Computed values

Task: estimate the PET-MAD-S 1.6 (machine-learned potential) result for cubic perovskite CsF3Sr.
Answer: volume of the conventional unit cell 108.1 Å³ and number of atoms in the cell 5

Task: estimate the r2SCAN result for tetragonal AgScSe2 [No. 113].
Answer: volume of the conventional unit cell (Z = 2) 175.7 Å³

Task: estimate the HSE06 result for orthorhombic Ge4STe3 [No. 31].
Answer: volume of the conventional unit cell (16 atoms) 425.3 Å³ and volume per atom 26.58 Å³

Q: What does PBEsol give for tetragonal CaGeHPt [No. 129]?
A: The volume of the conventional unit cell (Z = 2) is 125.2 Å³ and the volume per atom is 15.65 Å³.

Task: estimate the PBEsol result for tetragonal CHfNTa [No. 123].
Answer: volume of the conventional unit cell 44.89 Å³, number of formula units Z 1 and volume per atom 11.22 Å³

Q: What does r2SCAN give for hexagonal Bi2PTi6 [No. 189]?
A: The volume of the conventional unit cell (Z = 1) is 163.8 Å³.

Q: What does LAK give for trigonal As2CaMg2 [No. 164]?
A: The volume of the conventional unit cell (5 atoms) is 117.9 Å³.

Q: What does r2SCAN+D4 give for CsBaP [P4/nmm]?
A: The volume of the conventional unit cell (Z = 2) is 255.1 Å³ and the volume per atom is 42.52 Å³.

Q: What does r2SCAN give for B2 TcTi?
A: The volume of the conventional unit cell (2 atoms) is 29.52 Å³ and the volume per atom is 14.76 Å³.

Q: What does r2SCAN give for tetragonal O25PTa9 [No. 82]?
A: The volume of the conventional unit cell is 933.8 Å³ and the number of formula units Z is 2.

Q: What does r2SCAN give for monoclinic Ag2La2Ni [No. 12]?
A: The volume of the conventional unit cell (20 atoms) is 495.2 Å³ and the volume per atom is 24.76 Å³.

Task: estimate the optB86b-vdW result for hexagonal Cu2Ga3La [No. 191].
Answer: volume of the conventional unit cell 104.0 Å³ and number of atoms in the cell 6

Q: What does HSE06 give for monoclinic CuPt2Ru5Zn2 [No. 5]?
A: The volume of the conventional unit cell is 273.1 Å³ and the number of atoms in the cell is 20.

Task: estimate the r2SCAN+SOC result for rhombohedral AgAu3Sn3 [No. 148].
Answer: volume of the conventional unit cell (hexagonal axes) 982.5 Å³ and number of formula units Z 6

Q: What does PBEsol give for orthorhombic K2NbO6Ta [No. 38]?
A: The volume of the conventional unit cell is 253.5 Å³ and the number of formula units Z is 2.

Q: What does PBEsol give for tetragonal MoO12W3 [No. 107]?
A: The volume of the conventional unit cell is 445.9 Å³ and the number of formula units Z is 2.